FeMnCoS$_{4}$ (Imma) / PBE (remark: not the ground state) / conventional cell volume 429.0 Å³ / number of formula units Z 4
Mo$_{3}$W$_{3}$Ge$_{2}$Si$_{10}$ (Cmmm) / r²SCAN / conventional cell volume 491.4 Å³ / number of atoms in the cell 36
μ-Co$_{7}$Nb$_{6}$ / r²SCAN / unit cell volume (hexagonal axes, Z = 3) 542.2 Å³ / volume per atom 13.90 Å³
Sc$_{5}$Pd$_{7}$K$_{5}$Te$_{19}$ (P3m1) / r²SCAN+rVV10 / unit cell volume (36 atoms) 999.7 Å³
Ta$_{16}$Ni$_{7}$AgO$_{48}$ (P-1) / r²SCAN+U / unit cell volume (72 atoms) 824.4 Å³
Ir$_{2}$Ti$_{2}$Ca (I4/mmm) / HSE12s / unit cell volume (Z = 2) 192.0 Å³
SnSi$_{2}$Ge$_{3}$ (Cmc2$_{1}$) / GFN1-xTB (tight binding) / unit cell volume 585.5 Å³ / number of formula units Z 4
Al$_{5}$In$_{2}$P$_{2}$Sb$_{5}$ (Cm) / PBE+D4 / volume of the conventional unit cell (28 atoms) 778.3 Å³
Fe$_{4}$B$_{6}$O$_{13}$ (P6$_{3}$mc) / r²SCAN+U / unit cell volume (Z = 2) 399.7 Å³ / volume per atom 8.690 Å³
Si$_{2}$CGe (R3m) / PBEsol / unit cell volume (hexagonal axes, Z = 3) 177.1 Å³ / volume per atom 14.76 Å³
Cd$_{2}$AsCl (R-3m) / PET-OMat-S (machine-learned potential) / cell volume (hexagonal axes, 12 atoms) 296.1 Å³ / volume per atom 24.67 Å³
PbCa$_{2}$Ge$_{2}$ (P4/mbm) / r²SCAN / volume of the unit cell (Z = 2) 255.2 Å³
PtWZr$_{6}$ (I4/mmm) / r²SCAN / unit-cell volume (16 atoms) 331.8 Å³ / volume per atom 20.74 Å³
Ir$_{5}$Pt$_{3}$Si$_{4}$ (P3m1) / PBEsol / unit-cell volume 173.3 Å³ / number of formula units Z 1 / volume per atom 14.44 Å³
Sb2InSe4Cl (P-1) / PBEsol (remark: doubtful) / volume of the unit cell (8 atoms) 204.1 Å³
MoTc2C (R-3m) / r²SCAN / conventional cell volume (hexagonal axes) 301.2 Å³ / number of formula units Z 6
Cd$_{2}$SSe (P3m1) / PBEsol / unit cell volume 105.9 Å³ / number of formula units Z 1 / volume per atom 26.48 Å³
C40 tantalum digermanide / r²SCAN+SOC / unit cell volume (9 atoms) 144.2 Å³
Zn$_{3}$NiSr$_{2}$ (Pmm2) / r²SCAN / unit cell volume (Z = 1) 142.8 Å³ / volume per atom 23.80 Å³
TaAs (Fm-3m) / PET-OMAD-S (machine-learned potential) / volume of the unit cell (Z = 4) 141.8 Å³
shcherbinaite (vanadium(V) oxide) / PBEsol / conventional cell volume 178.0 Å³ / number of formula units Z 2 / volume per atom 12.71 Å³
ordered Hf$_{0.25}$Ti$_{0.25}$Zr$_{0.5}$O$_{2}$ (P-42m) / PBEsol / unit cell volume (12 atoms) 127.8 Å³
lead(IV) sulfide (PbS$_{2}$) (P4$_{2}$/mnm) / vdW-DF3-opt2 / unit cell volume (Z = 2) 160.9 Å³
AlGaP$_{2}$ (P3m1) / r²SCAN / cell volume 81.51 Å³ / number of formula units Z 1